DFT results

With DFT-PBEsol, we obtain for RuTiK2O6 (space group Amm2, No. 38) a unit-cell volume of 283.0 Å³ and a number of formula units Z of 2.
With DFT-PBEsol, we obtain for CeBaNaSbO6 (space group F-43m, No. 216) a conventional cell volume of 590.2 Å³ and a number of atoms in the cell of 40.
With optB88-vdW, we obtain for Co2La2O3S2 (space group I4/mmm, No. 139) (remark: not the ground state) a conventional cell volume of 280.7 Å³ and a number of atoms in the cell of 18.
With DFT-r2SCAN, we obtain for Mg2K4OSe3 (space group Cm, No. 8) a unit cell volume of 546.4 Å³ and a number of atoms in the cell of 20.
Calculations on IrAgK2H6 (space group P-3m1, No. 164) with r2SCAN-L yield a unit cell volume of 150.5 Å³ and a number of formula units Z of 1.
With MACE-MPA-0 (machine-learned potential), we obtain for CoMgO2 (space group Pmn21, No. 31) (remark: not the ground state) a unit-cell volume (8 atoms) of 101.3 Å³.
Calculations on Pt3SnTe8 (space group C2/m, No. 12) with optB88-vdW yield a cell volume (24 atoms) of 684.9 Å³.
Calculations on Ga3Co4Ni4LiO16 (space group C2, No. 5) with DFT-r2SCAN yield a conventional cell volume of 530.9 Å³, a number of formula units Z of 2 and a volume per atom of 9.480 Å³.